According to r²SCAN+rVV10, the point defect Va$_{Sn}^{×}$ in berndtite (SnS$_{2}$) (#164) (Sn-rich chemical potentials) has a Δμ$_{tot}$ of 0.0 μB.